compound, space group, theory, result
IrPTe, "Pmn2₁, #31", r²SCAN, conduction-band density-of-states effective mass 1.0 mₑ; 300 K effective density of conduction-band states N_C 2.5e+19 cm⁻³; CB1–CB2 separation 0.00 eV; m_h 0.30 mₑ; m_dh* 0.51 mₑ; effective density of states in the valence band at 300 K 9.1e+18 cm⁻³
CaYMo2O6, Pm, r2SCAN+U, conduction-band density-of-states effective mass 12 mₑ; 300 K effective density of conduction-band states N_C 9.9e+20 cm⁻³; energy separation to the next conduction band of the same spin 0.00 eV; m_h 5.0 mₑ; m_dh* 5.2 mₑ; effective density of states in the valence band at 300 K 3e+20 cm⁻³
Sr₂SnS₄, "Ama2, #40", r2SCAN+rVV10, conduction-band density-of-states effective mass 0.52 mₑ; 300 K effective density of conduction-band states N_C 9.3e+18 cm⁻³; CB1–CB2 separation 0.25 eV; m_h 2.2 mₑ; m_dh* 5.0 mₑ; effective density of states in the valence band at 300 K 2.8e+20 cm⁻³
Na3PrHo2Se6, C2/m, r2SCAN+rVV10, conduction-band density-of-states effective mass 1.3 mₑ; 300 K effective density of conduction-band states N_C 3.7e+19 cm⁻³; CB1–CB2 separation 0.36 eV; m_h 0.87 mₑ; m_dh* 1.6 mₑ; effective density of states in the valence band at 300 K 5e+19 cm⁻³
Ba₃SrCo₄O₁₂, "Pmm2, #25", r2SCAN+U, conduction-band density-of-states effective mass 19 mₑ; 300 K effective density of conduction-band states N_C 2.1e+21 cm⁻³; energy separation to the next conduction band of the same spin 0.00 eV; m_h 3.4 mₑ; m_dh* 4.8 mₑ; effective density of states in the valence band at 300 K 2.7e+20 cm⁻³
RbYCdCl6, P-31c, r2SCAN+rVV10, conduction-band density-of-states effective mass 1.2 mₑ; 300 K effective density of conduction-band states N_C 3.3e+19 cm⁻³; CB1–CB2 separation 0.00 eV; m_h 14 mₑ; m_dh* 14 mₑ; effective density of states in the valence band at 300 K 1.4e+21 cm⁻³
Zn₂PaBr₈, "C2/m, #12", r2SCAN+rVV10, conduction-band density-of-states effective mass 13 mₑ; 300 K effective density of conduction-band states N_C 1.1e+21 cm⁻³; energy separation to the next conduction band of the same spin 0.05 eV; energy offset to the CBM of the other spin channel 0.47 eV; m_dh* 14 mₑ; effective density of states in the valence band at 300 K 1.4e+21 cm⁻³
K₂UTeO₇, "P2₁/c, #14", r²SCAN, conduction-band density-of-states effective mass 49 mₑ; 300 K effective density of conduction-band states N_C 8.6e+21 cm⁻³; CB1–CB2 separation 0.00 eV; m_h 7.3 mₑ; m_dh* 9.3 mₑ; effective density of states in the valence band at 300 K 7.1e+20 cm⁻³
KLi₂NpI₆, "R3, #146", r2SCAN+rVV10, conduction-band density-of-states effective mass 21 mₑ; 300 K effective density of conduction-band states N_C 2.3e+21 cm⁻³; energy separation to the next conduction band of the same spin 0.05 eV; energy offset to the CBM of the other spin channel 0.81 eV; m_h 17 mₑ; m_dh* 6.9 mₑ
C₁₈H₉Cl₂N₃O₃, "P-1, #2", r2SCAN+rVV10, conduction-band density-of-states effective mass 14 mₑ; 300 K effective density of conduction-band states N_C 1.3e+21 cm⁻³; CB1–CB2 separation 0.00 eV; m_h 4.3 mₑ; m_dh* 4.4 mₑ; effective density of states in the valence band at 300 K 2.3e+20 cm⁻³
C₆H₄BO₂Cl, "C2/c, #15", r2SCAN+rVV10, conduction-band density-of-states effective mass 3.6 mₑ; 300 K effective density of conduction-band states N_C 1.7e+20 cm⁻³; CB1–CB2 separation 0.06 eV; m_h 2.9 mₑ; m_dh* 5.5 mₑ; effective density of states in the valence band at 300 K 3.3e+20 cm⁻³
RbFe(SO₄)₂, "C2/m, #12", r2SCAN+U, conduction-band density-of-states effective mass 22 mₑ; 300 K effective density of conduction-band states N_C 2.6e+21 cm⁻³; energy separation to the next conduction band of the same spin 0.04 eV; m_h 6.9 mₑ; m_dh* 7.4 mₑ; effective density of states in the valence band at 300 K 5.1e+20 cm⁻³